[r2SCAN] Nd3MnGaS7 [P63]: maximum magnon propagation speed = 18 km/s, minimum magnon velocity v_min = 1.4 km/s